Compound	Space group	Method	Remark	Result
Mg2CoSe3	Cmc21	r²SCAN	-	total spin moment per formula unit 0.00 μB
MnHgF2	C2/m	PBEsol+U	-	magnetic moment per formula unit 0.00 μB
Co3S2Br2	P-4m2	r²SCAN+rVV10	-	magnetic moment 0.00 μB/formula unit
Co7Ni3	Amm2	r²SCAN	-	magnetic moment 14.72 μB/formula unit
Rb2HgNiF6	Fm-3m	r²SCAN+U	-	magnetic moment 0.00 μB/formula unit
LiLaPu2N4	Cmcm	r²SCAN	-	net moment 0.00 μB/formula unit
MnPd	Cmmm	GGA-PBEsol	not the ground state	total magnetic moment per formula unit 4.22 μB
GaAl3Te6	Pm	r²SCAN+rVV10	-	total magnetic moment 0.00 μB/formula unit